Simulation summary

Th(AsO₄)F (C2/m, No. 12)
functional: r2SCAN meta-GGA
n(Th 6d) per atom summed over filled states: 1.3
occupied Th 6d band center relative to the valence band maximum: -3.22 eV
n(Th 5f) per atom summed over filled states: 0.6
occupied Th 5f band center relative to the valence band maximum: -2.15 eV
n(As 4s) per atom summed over filled states: 0.5
occupied As 4s band center relative to the valence band maximum: -7.88 eV

La2Pt4AgZn3 (P-4m2)
functional: r2SCAN meta-GGA
n(Ag 4d) per atom summed over filled states: 9.8
barycentre of the filled part of the Ag 4d band referenced to the Fermi energy: -5.01 eV
n(Zn 3d) per atom summed over filled states: 10
barycentre of the filled part of the Zn 3d band referenced to the Fermi energy: -7.36 eV